Calculated properties

DFT (PBEsol) predicts that monoclinic BaSrMgB2S6 (space group Cm, monoclinic) (remark: doubtful: the cell and its end members may not have kept one structure) has an enthalpy of mixing ΔH_mix from the C2/m end members Ba2MgB2S6 and Sr2MgB2S6 of 2.077 meV per atom.